DFT (r2SCAN) run on La2C2N (I41/amd) finished: unit cell volume = 351.0 Å³, number of formula units Z = 4, volume per atom = 17.55 Å³
hybrid DFT (HSE06) run on Ga8Pb (I4/mmm, no. 139) finished: unit-cell volume (18 atoms) = 364.3 Å³
DFT (r2SCAN) run on Sc6IrAg5 (Cmmm, no. 65) finished: unit cell volume = 463.4 Å³, number of formula units Z = 2
r²SCAN+U+rVV10 run on Bi2CuCoO6 (Cm, no. 8) finished: unit cell volume (Z = 2) = 240.2 Å³
MACE-MPA-0 (machine-learned potential) run on CdHfO3 (cadmium hafnate) (Cm, no. 8) finished: conventional cell volume (Z = 4) = 257.5 Å³, volume per atom = 12.88 Å³
optB86b-vdW run on RhCu (Amm2, no. 38) finished: unit cell volume (Z = 6) = 154.8 Å³
r²SCAN+rVV10 run on Cs2AcUS4 (P2/m) finished: unit-cell volume = 260.6 Å³, number of formula units Z = 1
r²SCAN+U run on Cu3VO4 (I-42m) finished: unit cell volume (16 atoms) = 183.8 Å³